Computed values

At the r2SCAN+rVV10 level, C14H24N2NiO15P4 in C2/c (-1% biaxial strain in the (001) plane) shows a net spin moment of 0.03 μB per atom.

According to HSE06 hybrid DFT, Dy2ZnS4 in Pnma (remark: 4f levels left out) has a calculated electronic band gap of 3.32 eV. Measurements on Dy2ZnS4 (orthorhombic) find a band gap of 3.1 eV.

At the r2SCAN meta-GGA level, BeZnSi2P4 in I-4 shows an avg. on-site spring constant k of Be of 131 N/m, an avg. on-site spring constant k of Zn of 135 N/m, an avg. on-site spring constant k of Si of 254 N/m and an avg. on-site spring constant k of P of 219 N/m.

At the r2SCAN meta-GGA level, Zr2Pd8Si in Immm shows an ε2 at 3 eV excluding the intraband (Drude) term of 20 and an ε2 at 5 eV excluding the intraband (Drude) term of 9.5.

According to r2SCAN meta-GGA, Rh2AgZn3 in Cmmm has a CIELAB lightness L* of 79, an a* value of -1, a CIE b* of 6 and a chroma C* of 6.

According to r2SCAN+U+rVV10, K2CuMnCl5 in Cmc21 has a 3p orbital population per K atom (occupied states) of 6.0, a DOS-weighted average of E − E_VBM over occupied K 3p states of -13.72 eV, a 3d orbital population per Cu atom (occupied states) of 9.8, a DOS-weighted average of E − E_VBM over occupied Cu 3d states of -0.85 eV, a 3d orbital population per Mn atom (occupied states) of 5.2 and a DOS-weighted average of E − E_VBM over occupied Mn 3d states of -4.76 eV.

According to HSE06 hybrid DFT, the CuMgVO4 (111) surface in Cmcm (top layer a half-occupied layer of MgO2, then Cu, from the bulk band edges) has a conduction band minimum below the vacuum level of 3.81 eV.

According to r2SCAN meta-GGA, YNi2Zn2 in I4/mmm has a 4d orbital population per Y atom (occupied states) of 2.3, an occupied Y 4d band center relative to the Fermi level of -2.48 eV, a 3d orbital population per Ni atom (occupied states) of 9.0, an occupied Ni 3d band center relative to the Fermi level of -1.80 eV, a 3d orbital population per Zn atom (occupied states) of 9.9 and an occupied Zn 3d band center relative to the Fermi level of -7.36 eV.

According to r2SCAN+rVV10, Ca5Sb4 in Cmce has an E_hull of 0.0 meV per atom, an E_coh of 3.66 eV/atom, a D_calc of 4.19 g cm⁻³ and a formation energy E_f calculated with spin–orbit coupling (SOC) of -1.191 eV/atom.

At the a dielectric-dependent hybrid with spin–orbit coupling level, the β-Ga0.75Al1.25O3/β-AlGa0.75In0.25O3 heterojunction grown on β-Al1.25In0.25Ga0.5O3(010) shows a conduction band discontinuity ΔEc (positive if higher in β-AlGa0.75In0.25O3) of -0.715 eV, a calculated bandgap of β-Ga0.75Al1.25O3 of 6.545 eV and a calculated bandgap of β-AlGa0.75In0.25O3 of 5.836 eV.

At the DFT (PBEsol) level, In4N2PSb in P3m1 (lattice fixed to that of In4N2PAs) (remark: without LO-TO splitting) shows a highest phonon wavenumber at q = 0 (without LO–TO splitting) of 504 cm^-1.

According to r2SCAN meta-GGA, Mg2Hg2S3Te in Pmmm has an average DOS within approximately ±0.2 eV of the Fermi level of 0.150 states/eV per atom.

At the r2SCAN meta-GGA level, TiTa3Nb2C6 in P3m1 shows a ΔHf of -0.79 eV/atom.

At the LAK level, Ba2IrO4 in I4/mmm shows an average DOS within approximately ±0.2 eV of the Fermi level of 0.505 states/eV per atom.

According to HSE06 hybrid DFT, SrSnSe2F in P4/nmm has a calculated electronic band gap of 0.00 eV.

According to HSE06 hybrid DFT, InSi5 in P4/mmm (remark: without LO-TO splitting) has a highest phonon wavenumber at q = 0 (without LO–TO splitting) of 368 cm^-1.